Calculated properties

Task: estimate the TASK result for the (110) face of RhPdZnGa (P4mm) (6.4 Å slab).
Answer: DOS near EF (about ±0.2 eV) 0.299 states/eV per atom

Task: estimate the r²SCAN result for Pt3Cu2Au (P-3m1).
Answer: total DOS at the Fermi energy calculated with SOC 0.45 per eV per atom

Task: estimate the r²SCAN result for RaGa2 (P6/mmm).
Answer: bare intraband plasma frequency ħω_p 2.66 eV, lowest unscreened intraband plasma energy over electric-field directions 2.09 eV, first (lowest) plasmon energy 9.95 eV, solar absorptance αs (opaque) 53 %, daylight transmittance of a 10 nm film 33 % and energy width ΔE of the hyperbolic window 0.00 eV

Q: What does HSE give for HgN4H8Cl2 (C2/m) (in the unit cell of ZnN4H8Cl2)?
A: The average nearest-neighbor distance ⟨dNN⟩ is 1.289 Å and the average distance from the Hg site to its 4 nearest neighbors is 2.390 Å.

Q: What does r²SCAN give for HfZr2Pt3Ga3 (Amm2)?
A: The computed band gap is 0.00 eV.

Task: estimate the r²SCAN result for TiMn6Ge6 (P6/mmm).
Answer: formation energy -0.22 eV atom⁻¹

Q: What does r²SCAN give for Sc3NiPd2Al3 (P-62m)?
A: The bulk modulus is 117 GPa.

Task: estimate the r²SCAN+rVV10 result for ZrNI (R-3m).
Answer: n(Zr 4d) per atom summed over filled states 2.1, Zr 4d-band center vs. VBM (occupied states) -3.63 eV, n(N 2p) per atom summed over filled states 4.1, N 2p-band center vs. VBM (occupied states) -3.35 eV, n(I 5p) per atom summed over filled states 5.2 and I 5p-band center vs. VBM (occupied states) -2.56 eV